First-principles data

CaSb₂O₄ in No. 135 by r2SCAN meta-GGA -> volume 19 Å³ per atom
GaPOSe₂S in No. 1 by DFT-LDA -> volume 21 Å³ per atom
CeHg₃Se₂F₆ in No. 12 by r2SCAN+rVV10 -> volume 18 Å³ per atom
Zr₄BiAs₂P in No. 187 by r2SCAN meta-GGA -> volume 21 Å³ per atom